Simulation summary

| Crystal | Space group | Functional | Plasma frequency [eV] | Rms Fermi velocity [×10⁵ m/s] | Resistivity times mean free path [×10⁻¹⁶ Ω m²] | Lowest plasma frequency [eV] | Highest plasma frequency [eV] | Resistivity times mean free path along best axis [×10⁻¹⁶ Ω m²] |
|---|---|---|---|---|---|---|---|---|
| Rh$_2$ThGe$_2$ | I4/mmm, No. 139 | r²SCAN | 3.75 | 3.83 | 14.8 | 3.25 | 4.59 | 11.1 |